Computed values

With DFT-PBEsol, we obtain for Os4Si3Ge (space group R3) a unit-cell volume (hexagonal axes, 24 atoms) of 328.7 Å³ and a volume per atom of 13.70 Å³.

Calculations on CoGaGe (space group P4/nmm) with SevenNet-0 (machine-learned potential) yield a unit-cell volume of 87.55 Å³, a number of atoms in the cell of 6 and a volume per atom of 14.59 Å³.

Calculations on PrB2O4Cl (space group P-1) with r2SCAN+rVV10 yield a unit-cell volume (16 atoms) of 209.1 Å³.

Calculations on Ti3Cu4Si2 (space group P-62m) with HSE12s yield a unit-cell volume of 122.5 Å³ and a number of atoms in the cell of 9.

Calculations on MgCd2SSe2 (space group Imm2) with DFT-PBE yield a unit-cell volume of 329.1 Å³ and a number of atoms in the cell of 12.

Calculations on K2Mo2Br5Cl3 (space group C2) with DFT-r2SCAN yield a unit-cell volume of 728.6 Å³ and a number of atoms in the cell of 24.

With DFT-r2SCAN, we obtain for La4AlN3 (space group I4mm) a unit-cell volume of 332.2 Å³ and a number of atoms in the cell of 16.

With DFT-PBEsol, we obtain for HfMoN2 (space group P-6m2) a unit-cell volume of 42.15 Å³ and a number of atoms in the cell of 4.

Calculations on MnFeAlGaF10 (space group Cm) with DFT-PBEsol yield a unit-cell volume of 337.1 Å³ and a number of formula units Z of 2.

With DFT-r2SCAN, we obtain for NaBiSTe (space group R3m) a unit-cell volume (hexagonal axes, 12 atoms) of 339.1 Å³ and a volume per atom of 28.26 Å³.

With HISS+SOC, we obtain for Ca6HfSe2S6 (space group Fm-3m) a unit-cell volume (Z = 4) of 1502 Å³ and a volume per atom of 25.03 Å³.

With DFT-r2SCAN, we obtain for ScHfSb (space group P4/nmm) a unit-cell volume of 137.2 Å³ and a number of formula units Z of 2.

Calculations on Li2Hg2PSb (space group R3m) with DFT (LDA) yield a unit-cell volume (hexagonal axes) of 373.9 Å³ and a number of formula units Z of 3.

Calculations on CdSe (space group P63/mmc) with DFT-r2SCAN yield a unit-cell volume of 93.40 Å³ and a number of atoms in the cell of 4.

Calculations on antifluorite Na2O with DFT-PBEsol yield a unit-cell volume of 170.0 Å³ and a number of atoms in the cell of 12.

With DFT-HSE06, we obtain for TaPd3 (space group Pmmn) a unit-cell volume of 121.2 Å³, a number of atoms in the cell of 8 and a volume per atom of 15.15 Å³.

With OFR2, we obtain for SbScO3 (space group R3m) a unit-cell volume (hexagonal axes, 15 atoms) of 219.0 Å³ and a volume per atom of 14.60 Å³.

Calculations on Pd10AgAu (space group P4/mmm) with PET-OMat-S (machine-learned potential) yield a unit-cell volume of 188.5 Å³ and a number of formula units Z of 1.

Calculations on MgZnTe2 (space group P3m1) with DFT-PBEsol yield a unit-cell volume of 121.9 Å³ and a number of formula units Z of 1.

With PET-OMat-S (machine-learned potential), we obtain for Sb2Ga3N5 (space group R3m) a unit-cell volume (hexagonal axes) of 445.5 Å³ and a number of formula units Z of 3.

With DFT-PBEsol, we obtain for In4Al4P4SbAs3 (space group Cm) a unit-cell volume of 795.0 Å³ and a number of atoms in the cell of 32.

Calculations on CaHg2O2 (space group C2/c) with DFT-r2SCAN yield a unit-cell volume of 377.4 Å³ and a number of atoms in the cell of 20.

Calculations on MgCd2Se3 (space group Cc) with DFT-HSE06 yield a unit-cell volume of 673.3 Å³ and a number of formula units Z of 4.

Calculations on MnFe2Ni (space group P3m1) with SevenNet-0 (machine-learned potential) yield a unit-cell volume (4 atoms) of 42.83 Å³ and a volume per atom of 10.71 Å³.